Computed values

According to r2SCAN, PdRhO₃ (space group Cmmm, No. 65) has a total solar absorptance of an opaque surface of 64 %, a visible light transmittance of a 10 nm film of 38 %, a hyperbolic spectral bandwidth Δ(ħω) of 0.00 eV and an average interband ε₂ between 800 and 2500 nm of 11.

At the r2SCAN level, LuAuGe (space group P6₃mc, No. 186) shows a total solar absorptance of an opaque surface of 49 %, a visible light transmittance of a 10 nm film of 14 %, a hyperbolic spectral bandwidth Δ(ħω) of 0.00 eV and an average interband ε₂ between 800 and 2500 nm of 14.

At the r2SCAN level, Sc₂Ru (space group I4/mmm, No. 139) shows a total solar absorptance of an opaque surface of 45 %, a visible light transmittance of a 10 nm film of 32 %, a hyperbolic spectral bandwidth Δ(ħω) of 0.06 eV and an average interband ε₂ between 800 and 2500 nm of 41.

According to r2SCAN, Na₄Zn₂SnGe (space group Amm2, No. 38) has a total solar absorptance of an opaque surface of 54 %, a visible light transmittance of a 10 nm film of 16 %, a hyperbolic spectral bandwidth Δ(ħω) of 0.00 eV and an average interband ε₂ between 800 and 2500 nm of 5.4.

According to r2SCAN, NbGaAl₂ (space group I-4m2, No. 119) has a total solar absorptance of an opaque surface of 49 %, a visible light transmittance of a 10 nm film of 19 %, a hyperbolic spectral bandwidth Δ(ħω) of 0.00 eV and an average interband ε₂ between 800 and 2500 nm of 12.

According to r2SCAN, NbCrMnGa (space group F-43m, No. 216) has a total solar absorptance of an opaque surface of 45 %, a visible light transmittance of a 10 nm film of 13 % and an average interband ε₂ between 800 and 2500 nm of 26.

At the r2SCAN level, Cu₂Se (copper(I) selenide) (space group P42₁2, No. 90) shows a total solar absorptance of an opaque surface of 68 %, a visible light transmittance of a 10 nm film of 54 %, a hyperbolic spectral bandwidth Δ(ħω) of 0.00 eV and an average interband ε₂ between 800 and 2500 nm of 8.2.

At the r2SCAN+rVV10 level, La₆Sb₃AsP₂ (space group C2/m, No. 12) shows a total solar absorptance of an opaque surface of 64 %, a visible light transmittance of a 10 nm film of 47 %, a hyperbolic spectral bandwidth Δ(ħω) of 0.00 eV and an average interband ε₂ between 800 and 2500 nm of 11.

At the r2SCAN+rVV10 level, La₆Ge₃SeS₂ (space group C2/m, No. 12) shows a total solar absorptance of an opaque surface of 63 %, a visible light transmittance of a 10 nm film of 50 %, a hyperbolic spectral bandwidth Δ(ħω) of 0.00 eV and an average interband ε₂ between 800 and 2500 nm of 15.

At the r2SCAN level, Ba2Mg2GeSi (space group P4mm) shows a total solar absorptance of an opaque surface of 56 %, a visible light transmittance of a 10 nm film of 21 %, a hyperbolic spectral bandwidth Δ(ħω) of 0.00 eV and an average interband ε₂ between 800 and 2500 nm of 4.8.